Task: estimate the DFT-r2SCAN result for SrTiAsF in P4/nmm (remark: metallic, and in good metals electrons carry most of the heat).
Answer: Pugh's ratio B/G 1.76, v_l 4.95 km s⁻¹, transverse wave speed c_T 2.82 km s⁻¹, average elastic wave velocity v_m 3.13 km s⁻¹, Debye temperature θ_D 345 K and lower limit of lattice thermal conductivity 0.80 W/(m K)

Task: estimate the DFT-r2SCAN result for orthorhombic Ta3Ni4Si4 in No. 71 (remark: metallic, and in good metals electrons carry most of the heat).
Answer: Pugh's ratio B/G 2.07, v_l 6.02 km s⁻¹, transverse wave speed c_T 3.26 km s⁻¹, average elastic wave velocity v_m 3.64 km s⁻¹, Debye temperature θ_D 461 K and lower limit of lattice thermal conductivity 1.3 W/(m K)

Q: What does DFT-r2SCAN give for Ta2NbPt in P42/mmc (remark: metallic, and in good metals electrons carry most of the heat)?
A: The Pugh's ratio B/G is 2.28, the v_l is 4.85 km s⁻¹, the transverse wave speed c_T is 2.55 km s⁻¹, the average elastic wave velocity v_m is 2.85 km s⁻¹, the Debye temperature θ_D is 329 K and the lower limit of lattice thermal conductivity is 0.83 W/(m K).

Q: What does DFT-r2SCAN give for tetragonal Mg2RhPd in No. 123 (remark: metallic, and in good metals electrons carry most of the heat)?
A: The Pugh's ratio B/G is 1.94, the v_l is 5.27 km s⁻¹, the transverse wave speed c_T is 2.91 km s⁻¹, the average elastic wave velocity v_m is 3.24 km s⁻¹, the Debye temperature θ_D is 390 K and the lower limit of lattice thermal conductivity is 1.0 W/(m K).

Q: What does DFT-r2SCAN give for tetragonal Y2Pt4InSi3 in No. 115 (remark: metallic, and in good metals electrons carry most of the heat)?
A: The Pugh's ratio B/G is 4.18, the v_l is 4.34 km s⁻¹, the transverse wave speed c_T is 1.85 km s⁻¹, the average elastic wave velocity v_m is 2.09 km s⁻¹, the Debye temperature θ_D is 237 K and the lower limit of lattice thermal conductivity is 0.65 W/(m K).

Task: estimate the DFT-r2SCAN result for La2NTeF in I-4m2.
Answer: Pugh's ratio B/G 2.13, v_l 4.15 km s⁻¹, transverse wave speed c_T 2.23 km s⁻¹, average elastic wave velocity v_m 2.49 km s⁻¹, Debye temperature θ_D 261 K and lower limit of lattice thermal conductivity 0.60 W/(m K)

Q: What does DFT-r2SCAN give for LaMg11Ni in C2/m (remark: metallic, and in good metals electrons carry most of the heat)?
A: The Pugh's ratio B/G is 1.65, the v_l is 5.51 km s⁻¹, the transverse wave speed c_T is 3.19 km s⁻¹, the average elastic wave velocity v_m is 3.54 km s⁻¹, the Debye temperature θ_D is 373 K and the lower limit of lattice thermal conductivity is 0.83 W/(m K).

Q: What does DFT-r2SCAN give for SrIrF6·2H2O in P21/c?
A: The Pugh's ratio B/G is 2.20, the v_l is 3.00 km s⁻¹, the transverse wave speed c_T is 1.60 km s⁻¹, the average elastic wave velocity v_m is 1.78 km s⁻¹, the Debye temperature θ_D is 235 K and the lower limit of lattice thermal conductivity is 0.67 W/(m K).

Q: What does DFT-r2SCAN give for trigonal Mg6PtAg2 in No. 164 (remark: metallic, and in good metals electrons carry most of the heat)?
A: The Pugh's ratio B/G is 2.24, the v_l is 4.19 km s⁻¹, the transverse wave speed c_T is 2.21 km s⁻¹, the average elastic wave velocity v_m is 2.47 km s⁻¹, the Debye temperature θ_D is 278 K and the lower limit of lattice thermal conductivity is 0.68 W/(m K).

Task: estimate the DFT-r2SCAN result for tetragonal Ca2Pt3CuAl4 in No. 115 (remark: metallic, and in good metals electrons carry most of the heat).
Answer: Pugh's ratio B/G 4.68, v_l 4.25 km s⁻¹, transverse wave speed c_T 1.73 km s⁻¹, average elastic wave velocity v_m 1.96 km s⁻¹, Debye temperature θ_D 221 K and lower limit of lattice thermal conductivity 0.61 W/(m K)

Task: estimate the DFT-r2SCAN result for orthorhombic Hf3Pd4P3 in No. 62 (remark: metallic, and in good metals electrons carry most of the heat).
Answer: Pugh's ratio B/G 2.51, v_l 5.00 km s⁻¹, transverse wave speed c_T 2.55 km s⁻¹, average elastic wave velocity v_m 2.86 km s⁻¹, Debye temperature θ_D 341 K and lower limit of lattice thermal conductivity 0.90 W/(m K)

Q: What does r2SCAN+U give for trigonal SrNi2F6 in No. 162?
A: The Pugh's ratio B/G is 2.74, the v_l is 5.26 km s⁻¹, the transverse wave speed c_T is 2.61 km s⁻¹, the average elastic wave velocity v_m is 2.93 km s⁻¹, the Debye temperature θ_D is 363 K and the lower limit of lattice thermal conductivity is 1.0 W/(m K).

Q: What does DFT-r2SCAN give for trigonal Ti3VIr2 in No. 164 (remark: metallic, and in good metals electrons carry most of the heat)?
A: The Pugh's ratio B/G is 2.26, the v_l is 5.50 km s⁻¹, the transverse wave speed c_T is 2.90 km s⁻¹, the average elastic wave velocity v_m is 3.24 km s⁻¹, the Debye temperature θ_D is 394 K and the lower limit of lattice thermal conductivity is 1.0 W/(m K).

Task: estimate the DFT-r2SCAN result for tetragonal V4Zn5 in No. 139 (remark: metallic, and in good metals electrons carry most of the heat).
Answer: Pugh's ratio B/G 1.93, v_l 5.20 km s⁻¹, transverse wave speed c_T 2.88 km s⁻¹, average elastic wave velocity v_m 3.21 km s⁻¹, Debye temperature θ_D 399 K and lower limit of lattice thermal conductivity 1.1 W/(m K)

Q: What does DFT-r2SCAN give for Ba3AlF9 in Pnma?
A: The Pugh's ratio B/G is 2.58, the v_l is 4.12 km s⁻¹, the transverse wave speed c_T is 2.08 km s⁻¹, the average elastic wave velocity v_m is 2.34 km s⁻¹, the Debye temperature θ_D is 276 K and the lower limit of lattice thermal conductivity is 0.73 W/(m K).

Task: estimate the r2SCAN+U result for triclinic Na2Co5Mo4O16Cl4 in No. 2.
Answer: Pugh's ratio B/G 2.36, v_l 5.16 km s⁻¹, transverse wave speed c_T 2.69 km s⁻¹, average elastic wave velocity v_m 3.01 km s⁻¹, Debye temperature θ_D 360 K and lower limit of lattice thermal conductivity 0.95 W/(m K)

Task: estimate the DFT-r2SCAN result for monoclinic ScOF in No. 14.
Answer: Pugh's ratio B/G 2.11, v_l 5.52 km s⁻¹, transverse wave speed c_T 2.98 km s⁻¹, average elastic wave velocity v_m 3.32 km s⁻¹, Debye temperature θ_D 428 K and lower limit of lattice thermal conductivity 1.2 W/(m K)

Q: What does r2SCAN+U give for triclinic Mn5OF11 in No. 1?
A: The Pugh's ratio B/G is 1.40, the v_l is 4.08 km s⁻¹, the transverse wave speed c_T is 2.46 km s⁻¹, the average elastic wave velocity v_m is 2.72 km s⁻¹, the Debye temperature θ_D is 342 K and the lower limit of lattice thermal conductivity is 0.89 W/(m K).

Task: estimate the DFT-r2SCAN result for trigonal CaGeIrO6 in No. 163.
Answer: Pugh's ratio B/G 2.08, v_l 5.72 km s⁻¹, transverse wave speed c_T 3.10 km s⁻¹, average elastic wave velocity v_m 3.46 km s⁻¹, Debye temperature θ_D 445 K and lower limit of lattice thermal conductivity 1.2 W/(m K)

Q: What does DFT-r2SCAN give for tetragonal Sc3Ni2In in No. 123 (remark: metallic, and in good metals electrons carry most of the heat)?
A: The Pugh's ratio B/G is 2.29, the v_l is 5.17 km s⁻¹, the transverse wave speed c_T is 2.72 km s⁻¹, the average elastic wave velocity v_m is 3.04 km s⁻¹, the Debye temperature θ_D is 346 K and the lower limit of lattice thermal conductivity is 0.86 W/(m K).

Q: What does r2SCAN+rVV10 give for SrLa2InN in P4/mmm (remark: metallic, and in good metals electrons carry most of the heat)?
A: The Pugh's ratio B/G is 1.50, the v_l is 4.43 km s⁻¹, the transverse wave speed c_T is 2.63 km s⁻¹, the average elastic wave velocity v_m is 2.91 km s⁻¹, the Debye temperature θ_D is 288 K and the lower limit of lattice thermal conductivity is 0.59 W/(m K).

Q: What does DFT-r2SCAN give for hexagonal Ti2CBi in No. 194 (remark: metallic, and in good metals electrons carry most of the heat)?
A: The Pugh's ratio B/G is 2.28, the v_l is 4.87 km s⁻¹, the transverse wave speed c_T is 2.56 km s⁻¹, the average elastic wave velocity v_m is 2.86 km s⁻¹, the Debye temperature θ_D is 339 K and the lower limit of lattice thermal conductivity is 0.88 W/(m K).

Q: What does DFT-r2SCAN give for orthorhombic CaIrZn4 in No. 51 (remark: metallic, and in good metals electrons carry most of the heat)?
A: The Pugh's ratio B/G is 2.24, the v_l is 3.81 km s⁻¹, the transverse wave speed c_T is 2.01 km s⁻¹, the average elastic wave velocity v_m is 2.25 km s⁻¹, the Debye temperature θ_D is 255 K and the lower limit of lattice thermal conductivity is 0.63 W/(m K).

Task: estimate the r2SCAN+U result for rhombohedral NiPuF6 in No. 148.
Answer: Pugh's ratio B/G 1.12, v_l 2.86 km s⁻¹, transverse wave speed c_T 1.83 km s⁻¹, average elastic wave velocity v_m 2.01 km s⁻¹, Debye temperature θ_D 245 K and lower limit of lattice thermal conductivity 0.61 W/(m K)

Task: estimate the r2SCAN+rVV10 result for C16H14MnN8 in P21/c.
Answer: Pugh's ratio B/G 3.24, v_l 3.14 km s⁻¹, transverse wave speed c_T 1.47 km s⁻¹, average elastic wave velocity v_m 1.65 km s⁻¹, Debye temperature θ_D 224 K and lower limit of lattice thermal conductivity 0.70 W/(m K)

Q: What does DFT-r2SCAN give for orthorhombic ZrNi6Ga6 in No. 71 (remark: metallic, and in good metals electrons carry most of the heat)?
A: The Pugh's ratio B/G is 2.05, the v_l is 5.63 km s⁻¹, the transverse wave speed c_T is 3.06 km s⁻¹, the average elastic wave velocity v_m is 3.42 km s⁻¹, the Debye temperature θ_D is 432 K and the lower limit of lattice thermal conductivity is 1.2 W/(m K).

Task: estimate the DFT-r2SCAN result for monoclinic Mg2TiNbN4 in No. 10 (remark: metallic, and in good metals electrons carry most of the heat).
Answer: Pugh's ratio B/G 1.36, v_l 9.33 km s⁻¹, transverse wave speed c_T 5.69 km s⁻¹, average elastic wave velocity v_m 6.28 km s⁻¹, Debye temperature θ_D 864 K and lower limit of lattice thermal conductivity 2.5 W/(m K)

Task: estimate the DFT-r2SCAN result for orthorhombic Sr2Au3Al5 in No. 72 (remark: metallic, and in good metals electrons carry most of the heat).
Answer: Pugh's ratio B/G 2.18, v_l 4.17 km s⁻¹, transverse wave speed c_T 2.23 km s⁻¹, average elastic wave velocity v_m 2.49 km s⁻¹, Debye temperature θ_D 267 K and lower limit of lattice thermal conductivity 0.63 W/(m K)

Task: estimate the r2SCAN+U+rVV10 result for FeSi2O6 in C2/c.
Answer: Pugh's ratio B/G 1.38, v_l 5.46 km s⁻¹, transverse wave speed c_T 3.31 km s⁻¹, average elastic wave velocity v_m 3.66 km s⁻¹, Debye temperature θ_D 478 K and lower limit of lattice thermal conductivity 1.3 W/(m K)

Task: estimate the DFT-r2SCAN result for rhombohedral BaMg4In2 in No. 166 (remark: metallic, and in good metals electrons carry most of the heat).
Answer: Pugh's ratio B/G 1.96, v_l 3.88 km s⁻¹, transverse wave speed c_T 2.14 km s⁻¹, average elastic wave velocity v_m 2.39 km s⁻¹, Debye temperature θ_D 233 K and lower limit of lattice thermal conductivity 0.49 W/(m K)

Q: What does DFT-r2SCAN give for tetragonal La2AgAu4Al3 in No. 115 (remark: metallic, and in good metals electrons carry most of the heat)?
A: The Pugh's ratio B/G is 4.83, the v_l is 3.58 km s⁻¹, the transverse wave speed c_T is 1.44 km s⁻¹, the average elastic wave velocity v_m is 1.63 km s⁻¹, the Debye temperature θ_D is 175 K and the lower limit of lattice thermal conductivity is 0.47 W/(m K).

Task: estimate the DFT-r2SCAN result for Sc2HfP2 in P4/mbm (remark: metallic, and in good metals electrons carry most of the heat).
Answer: Pugh's ratio B/G 1.42, v_l 6.00 km s⁻¹, transverse wave speed c_T 3.62 km s⁻¹, average elastic wave velocity v_m 4.00 km s⁻¹, Debye temperature θ_D 455 K and lower limit of lattice thermal conductivity 1.1 W/(m K)